Pt2Au4In (space group No. 139) was studied in DFT (r2SCAN), where its heat of formation equals -0.2 eV/atom.

La3ZnN (space group No. 221) was studied in r²SCAN+rVV10, where its heat of formation equals -0.8 eV/atom.

Mg6In2C (space group No. 123) was studied in MACE-MPA-0 (machine-learned potential), where its heat of formation equals 0.0 eV/atom.

Within hybrid DFT (HSE06), Al5NAs2Bi2 (space group No. 160) is found to have a heat of formation of -0.1 eV/atom.